First-principles data

Calculations on In5AlP6 (space group P-31m, trigonal) with PET-OMat-S (machine-learned potential) yield a volume of the unit cell (12 atoms) of 249.6 Å³ and a volume per atom of 20.80 Å³. With HSE06 hybrid DFT, we obtain for SnRu3Hf2 (space group P-3m1, trigonal) a conventional cell volume of 98.88 Å³ and a number of formula units Z of 1. Calculations on GeS (space group Cmcm, orthorhombic) with DFT-LDA yield a cell volume of 147.2 Å³, a number of formula units Z of 4 and a volume per atom of 18.40 Å³. Calculations on Ga3Pu (space group Pm-3m, cubic) with DFT-LDA yield a unit cell volume (4 atoms) of 71.27 Å³. With r2SCAN meta-GGA, we obtain for Mg2ZnGa5 (space group Pbam) a unit-cell volume of 277.1 Å³ and a number of formula units Z of 2. With r²SCAN+D3(BJ), we obtain for ScSbSeTe2 (space group R3m, rhombohedral) a unit-cell volume (hexagonal axes) of 438.2 Å³ and a number of atoms in the cell of 15. Calculations on Tl2GeS (space group I-42d, tetragonal) with r2SCAN meta-GGA yield a cell volume V (Z = 4) of 485.7 Å³. Calculations on Lu4SrBa2O9 (space group R3, rhombohedral) with MACE-MPA-0 (machine-learned potential) yield a unit cell volume (hexagonal axes) of 769.5 Å³ and a number of formula units Z of 3. With DFT (PBEsol), we obtain for Cu4LaBa (space group P6/mmm, hexagonal) a cell volume V (Z = 1) of 129.7 Å³. Calculations on rutile SnO2 (space group P42/mnm, tetragonal) with rVV10 yield a volume of the unit cell of 76.32 Å³ and a number of formula units Z of 2. Calculations on ordered Ta0.5Nb0.5Mo (space group Cmm2, orthorhombic) with r2SCAN meta-GGA yield a cell volume V of 133.7 Å³ and a number of atoms in the cell of 8. Calculations on PdNi2B (space group Cmcm, orthorhombic) with r2SCAN meta-GGA yield a unit cell volume of 164.2 Å³ and a number of formula units Z of 4. Calculations on GdLiO2 (space group R-3m, rhombohedral) with r2SCAN meta-GGA yield a conventional cell volume (hexagonal axes, Z = 6) of 297.6 Å³. Calculations on In2NSb (space group P3m1, trigonal) with CHGNet 0.3.0 (machine-learned potential) (remark: doubtful: it relaxed to a cell whose proportions differ from the given one's by over 8%) yield a unit cell volume of 92.14 Å³ and a number of atoms in the cell of 4. Calculations on VOsLi2O6 (space group R3, rhombohedral) with r²SCAN+U yield a unit-cell volume (hexagonal axes, 30 atoms) of 285.0 Å³ and a volume per atom of 9.500 Å³. With MACE-MPA-0 (machine-learned potential), we obtain for ordered Zn0.125Cd0.875S0.25Se0.5Te0.25 (space group Imm2, orthorhombic) a unit cell volume (32 atoms) of 957.7 Å³. With r2SCAN meta-GGA, we obtain for ordered Ga1.5Al0.5NAs (space group Pm, monoclinic) a unit cell volume (8 atoms) of 131.6 Å³. With CHGNet 0.3.0 (machine-learned potential), we obtain for monoclinic Lu2O3 a volume of the unit cell of 387.2 Å³, a number of atoms in the cell of 30 and a volume per atom of 12.91 Å³. With r²SCAN+rVV10, we obtain for LiClO3 (space group C2/m) a volume of the conventional unit cell of 278.0 Å³ and a number of atoms in the cell of 20. With CHGNet 0.3.0 (machine-learned potential), we obtain for MoCaSr2O6 (space group Fm-3m, cubic) a unit cell volume (40 atoms) of 583.1 Å³ and a volume per atom of 14.58 Å³. With r²SCAN+rVV10, we obtain for Sn3NbTe5 (space group P312) a unit cell volume of 1154 Å³, a number of formula units Z of 4 and a volume per atom of 32.05 Å³. With r2SCAN meta-GGA, we obtain for Al8Fe3 (space group C2/c, monoclinic) a unit-cell volume (Z = 4) of 596.2 Å³. With PBE+D3(BJ), we obtain for ZnGeN2 (space group R3m) a unit cell volume (hexagonal axes) of 140.3 Å³, a number of atoms in the cell of 12 and a volume per atom of 11.69 Å³. Calculations on Co2MoTi3Si2Ge (space group Pm, monoclinic) with MACE-MPA-0 (machine-learned potential) yield a volume of the unit cell (Z = 1) of 125.0 Å³. Calculations on Mn2Fe5Co (space group P3m1) with DFT (PBEsol) yield a volume of the conventional unit cell of 79.42 Å³ and a number of formula units Z of 1. Calculations on Si5C7 (space group Cm, monoclinic) with DFT (PBEsol) yield a unit cell volume (Z = 2) of 250.5 Å³. With r2SCAN meta-GGA, we obtain for Rb2ZnGe (space group Cmcm) a unit-cell volume of 554.1 Å³, a number of atoms in the cell of 16 and a volume per atom of 34.63 Å³. Calculations on AgPdSbS3 (space group P212121) with r2SCAN meta-GGA yield a conventional cell volume (24 atoms) of 543.4 Å³ and a volume per atom of 22.64 Å³. Calculations on Al2CuTi (space group Imm2, orthorhombic) with EAM (force field) (remark: doubtful: it relaxed to a cell whose proportions differ from the given one's by over 8%) yield a volume of the conventional unit cell of 127.8 Å³ and a number of atoms in the cell of 8. With DFT-LDA, we obtain for BiAlO2 (space group C2/m, monoclinic) a conventional cell volume (Z = 2) of 106.7 Å³. Calculations on InGaAsSb (space group P2221) with MACE-MPA-0 (machine-learned potential) yield a volume of the unit cell of 238.6 Å³ and a number of formula units Z of 2. With PET-MAD-S 1.6 (machine-learned potential), we obtain for Al3Ga2PdZn3 (space group P-62m, hexagonal) a cell volume V (Z = 1) of 143.1 Å³.